- ScAl2Si [I-4m2]: MACE-MPA-0 (machine-learned potential) E_f -0.38 eV/atom